Calculated properties

We ran r2SCAN meta-GGA on PbAl7Cu24 (Fm-3m) and found that its unit cell volume (Z = 4) is 1595 Å³.